Compound & Symmetry & Case & Functional & Remark & Result \\
\hline
In3GaBSb5 & R3m & -3% uniaxial strain along [0001] & PET-MAD-S 1.6 (machine-learned potential) & - & elastic strain energy 7.257 meV/atom; uniaxial stress σ (positive in tension) -2.552 GPa \\
AlIn$_5$P$_4$As$_2$ & P3m1 & biaxially strained by +3% in the (11$\bar{2}$0) plane & GFN1-xTB (tight binding) & - & elastic strain energy 14.77 meV/atom; average in-plane normal stress (+ tensile, − compressive) 3.052 GPa \\
hexagonal diamond Si & P63/mmc & +1.5% biaxial strain in the (0001) plane, other dimensions held & rMS-RPBEl & - & elastic strain energy 6.814 meV/atom; average in-plane normal stress (+ tensile, − compressive) 3.473 GPa \\
CuAu$_3$ & Pm$\bar{3}$m & biaxially strained by +2% in the (111) plane & PET-MAD-S 1.6 (machine-learned potential) & - & elastic strain energy 5.333 meV/atom; average in-plane normal stress (+ tensile, − compressive) 2.579 GPa \\
Mg$_6$SeTe$_5$ & R3 & biaxially strained by +1% in the (10$\bar{1}$0) plane & r²SCAN & - & elastic strain energy 1.221 meV/atom; average in-plane normal stress (+ tensile, − compressive) 0.607 GPa \\
Sb$_3$S$_3$O$_2$ & I4/mmm & -4.5% biaxial strain parallel to (001), zero out-of-plane strain & SevenNet-0+D3(BJ) (machine-learned potential) & - & elastic strain energy 52.24 meV/atom; average in-plane normal stress (+ tensile, − compressive) -10.08 GPa \\
L12 Co$_3$Ta & - & biaxially strained by +1.6% in the (111) plane & PET-MAD-S 1.6 (machine-learned potential) & - & elastic strain energy 9.687 meV/atom; average in-plane normal stress (+ tensile, − compressive) 8.045 GPa \\
B2 AlPd & - & biaxially strained by -0.8% in the (001) plane & HSE06 & doubtful: the k-mesh, or the interpolation on it, may be too coarse & elastic strain energy 0.908 meV/atom; average in-plane normal stress (+ tensile, − compressive) -1.060 GPa \\